Compound & Space group & Functional & Result \\
\hline
CsZnNpSe3 & Cmcm & r2SCAN+rVV10 & site moments (Np) 3.73 μB \\
In$_7$AuLa$_2$ & No. 99 & r2SCAN & nearest neighbours (Au–In) 2.62 Å; nearest neighbours (In–In) 2.72 Å; nearest neighbours (La–In) 3.57 Å \\
BaCa2Sb2 & P-3m1 & r2SCAN+rVV10 & gap slope with pressure -37.2 meV/GPa; computed gap slope with log volume 1.21 eV; computed least direct gap slope with log volume 0.78 eV; hydrostatic bulk modulus 32.6 GPa \\
Al$_2$ZnCo$_3$ & No. 123 & r2SCAN & computed band gap 0.00 eV \\